ordered ScSe0.25S0.75 in Pm-3m by GGA-PBEsol → linear CTE α_avg (300 K) 13.31 ppm/°C, Grüneisen coefficient at a temperature of 300 K 1.945, C_p(300 K) 47.24 J/(mol K), S_298.15 57.18 J/(mol K)